Simulation summary

Formula & Space group & Theory & 400–700 nm absorption cross section per volume of a sphere in water in the small-particle limit [μm²/μm³] & 700–1350 nm absorption cross section per volume of a sphere in water in the small-particle limit [μm²/μm³] \\
\hline
Y-Cu-Ga compound Y2CuGa & P4/mmm & r²SCAN & 17 & 5.1 \\
Sr2Pd3ZnAs4 (strontium palladium zinc arsenide) & P-4m2 & r²SCAN & 24 & 7.8 \\